First-principles data

- La2Ti2O7 in P21: DFT-r2SCAN isochoric molar heat capacity at 50 K 35 J/(mol K), isochoric molar heat capacity at 100 K 90 J/(mol K), isochoric molar heat capacity at 200 K 173 J/(mol K), isochoric molar heat capacity at 298 K 214 J/(mol K), isochoric molar heat capacity at 600 K 256 J/(mol K), isochoric molar heat capacity at 1000 K 267 J/(mol K)
- VIr3 in I4/mmm: PBEsol+DMFT Sommerfeld constant 7.796 mJ/(mol K²)
- Ba5In3Ga2Sn in P-6m2: DFT-r2SCAN ΔE_hull 35 meV per atom, cohesive energy Ec 3.01 eV atom⁻¹, DOS at EF 0.28 per eV per atom, unrenormalized Sommerfeld coefficient γ0 7.4 mJ/(mol K²), mass per unit volume 5.67 g/cc, energy of formation including the spin-orbit interaction -0.619 eV atom⁻¹
- W5Co in Cmmm: PBEsol+DMFT Sommerfeld constant 41.046 mJ/(mol K²)
- Co2NbSi2 in I4/mmm: PBEsol+DMFT Sommerfeld constant 6.615 mJ/(mol K²)
- BaRuP in P4/nmm, (101) facet, slab thickness = 7.4 Å: PBEsol+DMFT Sommerfeld constant 3.006 mJ/(mol K²)
- InSe3 in P1: r²SCAN+rVV10, harmonic (remark: relaxed again to a b axis 6% shorter than its try's) ratio of upper to lower edge energy of the lowest-energy phonon gap with the r2SCAN meta-GGA (taken as 1 if gapless) 1.26, zero-point energy (r2SCAN) 24.3 meV per atom, phonon entropy at 298 K calculated with r2SCAN 169.6 J/(mol K)
- Cu2MnCr3Se8 in R-3m: DFT-r2SCAN phonon entropy Sph(50 K) 42 J/(mol K), phonon entropy Sph(100 K) 147 J/(mol K), phonon entropy Sph(200 K) 332 J/(mol K), phonon entropy Sph(298 K) 459 J/(mol K), phonon entropy Sph(600 K) 694 J/(mol K), phonon entropy Sph(1000 K) 872 J/(mol K)
- Pd2Ag5 in C2/c: DFT-r2SCAN ΔE_hull 13 meV per atom, cohesive energy Ec 3.28 eV atom⁻¹, DOS at EF 0.27 per eV per atom, unrenormalized Sommerfeld coefficient γ0 4.41 mJ/(mol K²), mass per unit volume 10.79 g/cc
- Pt5Cu4Ga in P4/mmm: DFT-r2SCAN ΔE_hull 50 meV per atom, cohesive energy Ec 4.96 eV atom⁻¹, DOS at EF 0.47 per eV per atom, unrenormalized Sommerfeld coefficient γ0 11.1 mJ/(mol K²), mass per unit volume 15.79 g/cc, energy of formation including the spin-orbit interaction -0.255 eV atom⁻¹
- non-crystalline SiCN (atomic ratio Si:C:N = 38:40:22, ρ = 2.234 g/cm³): r²SCAN+rVV10 (remark: a learned potential made the glass) S_vib(300 K) 1.34 k_B per atom, zero-point energy (ZPE) 108 meV per atom
- non-crystalline Ge–Te–S (20 at.% Ge, 52 at.% Te and 28 at.% S): r²SCAN+rVV10 (remark: a learned potential made the glass) S_vib(300 K) 5.06 k_B per atom, zero-point energy (ZPE) 27.9 meV per atom